Calculations on monoclinic PdSbO4 in No. 14 with r2SCAN yield an incompressibility of 186 GPa. Calculations on rhombohedral (CO2)(PF5)2 in No. 166 with r2SCAN+rVV10 yield a volume of 13.3 Å3/atom. Calculations on Rb3CaV2O8 in C2/m with r2SCAN yield an energy above hull (E_hull) of 42 meV atom⁻¹, a cohesive energy (E_coh) of 5.11 eV atom⁻¹ and a ρ of 3.62 g/cm3. Calculations on tetragonal Mo4WRu in No. 123 with PBEsol yield an E_form of 0.11 eV atom⁻¹. With r2SCAN+rVV10, we obtain for monoclinic In2UI8 in No. 12 a magnitude of the U spin magnetic moment with spin-orbit coupling of 1.98 μ_B. With r2SCAN+U+rVV10, we obtain for monoclinic CoOF3 in No. 12 a stiffness coefficient c11 of 144 GPa, a stiffness coefficient c12 of 91.5 GPa, a stiffness coefficient c13 of 7.5 GPa, a stiffness coefficient c22 of 154 GPa, a stiffness coefficient c23 of 13.1 GPa and a stiffness coefficient c33 of 36.2 GPa. With r2SCAN+rVV10, we obtain for monoclinic Cs2Hg3I8·H2O in No. 8 a shear modulus μ of 5.6 GPa, a Young's modulus (Y) of 14.7 GPa, a Poisson coefficient of 0.30, a ρ of 5.41 g/cm3, a bulk modulus of elasticity of 12.4 GPa and a universal elastic anisotropy index of 0.91. Calculations on monoclinic Sr4CdHgAs4 in No. 8 (-1% biaxial strain parallel to (001)) with HSE06 yield a maximum first-shell Cd–neighbour separation r_max of 2.850 Å and a lattice strain Δd/d_0 of the (001) planes of 0.998 %. With r2SCAN, we obtain for orthorhombic La4O3N in No. 65 an imaginary part of the dielectric constant due to interband transitions at 3 eV of 1.3 and an imaginary part of the dielectric constant due to interband transitions at 5 eV of 1.7. Calculations on a Nb4N5(100)/SrZn2P2(0001) stack with r2SCAN+rVV10 yield a minimum interfacial distance of 2.08 Å and an interfacial dipole energy of -0.92 eV. Calculations on a cubic Mn3TiN4(100) slab in No. 221 (slab: large) with learned potential, on a structure that it relaxed and DFT didn't yield an E_ads(H) from an ML potential on its own relaxed geometry without DFT relaxation of -0.45 eV, an E_ads(N) from an ML potential on its own relaxed geometry without DFT relaxation of 1.50 eV and a ΔE_H* − ΔE_N* (ML potential, geometry relaxed by the same potential and not by DFT) of -1.95 eV. Calculations on RbF(100)/K2MgH4(001) with r2SCAN+rVV10 with HSE06 band edges yield a valence band step from K2MgH4 to RbF of -3.72 eV and a conduction band step from K2MgH4 to RbF of -0.582 eV. With LAK, we obtain for orthorhombic Rb2CdGe in No. 63 (remark: doubtful: it includes the strain energy of another functional's geometry) an E_form of -0.19 eV atom⁻¹. Calculations on glaserite-type Rb3Lu(PO4)2 with r2SCAN yield a Bader partial charge averaged over Rb sites of 0.88 e, a Bader partial charge averaged over Lu sites of 2.31 e, a Bader partial charge averaged over P sites of 3.86 e and a Bader partial charge averaged over O sites of -1.58 e. With r2SCAN+rVV10 with HSE06 band edges, we obtain for F-43m AlAs(110) on F-43m SiGe(110) (remark: not checked against measurements) a valence band step from SiGe to AlAs of -0.97 eV and a conduction band step from SiGe to AlAs of 0.00 eV. Calculations on trigonal K2LiMnH6 in No. 164 with HSE06 yield a largest single-site spin moment (m_max) of 1.736 μ_B. With r2SCAN+rVV10 with HSE06 band edges, we obtain for Sn vacancy in 2H-SnS2 in P-3m1 (remark: further charges may be stable) a spectral width of the emission at room temperature (e⁻ capture, initial q = +2) of 0.43 eV. Calculations on a (001)-oriented film of Al5Se8 (approx. thickness 10 Å, Te instead of the outermost Se) with r2SCAN yield a computed band gap of 0.00 eV. Calculations on tetragonal HfZnGa2 in No. 123 with AM05 yield a density of states N(E) averaged over approximately E_F ± 0.2 eV of 0.280 states/eV per atom and an avg. Fermi velocity v_F of 8.193 10⁵ m/s. Calculations on conduction-band electrons in tetragonal Ga2TeS2 in No. 109 with r2SCAN+SOC yield a thermopower S with 1e+18 carriers/cm³ at 900 K of -683 μV K⁻¹, a thermopower S with 1e+19 carriers/cm³ at 900 K of -485 μV K⁻¹, a thermopower S with 1e+20 carriers/cm³ at 900 K of -290 μV K⁻¹ and a thermopower S with 1e+21 carriers/cm³ at 900 K of -114 μV K⁻¹. With r2SCAN, we obtain for an electron trapped by its own lattice distortion in cubic MgO in No. 225 (remark: no self-trapped carrier was found) a trapping energy of 0.00 eV. Calculations on rhombohedral CdGeIn4O8 in No. 160 with SevenNet-l3i5 (machine-learned potential) yield a lowest zone-center optical phonon frequency (negative if imaginary) of 76.18 cm^-1. With HSE06, we obtain for trigonal FrKNaBi in No. 164 a volume of 46.0 Å3/atom. Calculations on a tetragonal Sr3Zr2O7(001) slab in No. 139 with r2SCAN yield a surface energy per unit area of 0.90 J/m².